Calculated properties

| crystal | symmetry | method | D_sw [meV Å²] |
|---|---|---|---|
| cubic CaCu3Cr2Sb2O12 | Pn-3 | DFT-r2SCAN | 359 |